- HfGe [Cmcm]: PBEsol unit cell volume (8 atoms) 142.1 Å³